optPBE-vdW predicts that C6H4ClN3 in P-1 (at 1 GPa) has a theoretical bandgap of 2.75 eV.
r2SCAN+rVV10 and r2SCAN gives Bi3SbS6 in P2_1/m, no. 11 a Fröhlich α (electrons) of 0.950, an electron-polaron binding energy Eb of 24 meV, a conduction-band polaron mass of 0.33 mₑ, a dimensionless Fröhlich hole–phonon coupling constant of 1.86, a hole polaron binding energy of 47 meV and a polaron mass for holes of 1.5 mₑ.